Computed values

At the r²SCAN level, trigonal LaMgPd2Zn2 (space group P-3m1, no. 164) shows a shear modulus of 30.7 GPa, a Young's modulus of 82.3 GPa, a Poisson ratio of 0.34, a density of 7.23 g/cm³, a hydrostatic bulk modulus of 84.8 GPa and a universal anisotropy index of 0.33. At the r²SCAN+U level, monoclinic SrNiF5 (space group P2_1/c, no. 14) shows a shear modulus of 27.5 GPa, a Young's modulus of 68.8 GPa, a Poisson ratio of 0.25, a density of 4.50 g/cm³, a hydrostatic bulk modulus of 43.6 GPa and a universal anisotropy index of 1.2. According to r²SCAN, orthorhombic Sm3Os (space group Pnma, no. 62) has a shear modulus of 24.3 GPa, a Young's modulus of 64.1 GPa, a Poisson ratio of 0.32, a density of 9.42 g/cm³, a hydrostatic bulk modulus of 58.4 GPa and a universal anisotropy index of 0.36. According to r²SCAN+U+rVV10, monoclinic CoMnO4 (space group C2/m, no. 12) has a shear modulus of 45.9 GPa, a Young's modulus of 115 GPa, a Poisson ratio of 0.25, a density of 4.83 g/cm³, a hydrostatic bulk modulus of 42.8 GPa and a universal anisotropy index of 13.